DFT results

- AlCu (Cmmm): SevenNet-0 (machine-learned potential) unit cell volume (12 atoms) 185.4 Å³
- ordered PbS0.5Te0.5 (C2/m): DFT (PBEsol) unit cell volume (8 atoms) 233.4 Å³
- Pd2SeTe (P-6m2): DFT (PBE) unit cell volume 82.41 Å³, number of formula units Z 1
- RhBiSe (P213): MACE-MPA-0 (machine-learned potential) unit cell volume 261.9 Å³, number of atoms in the cell 12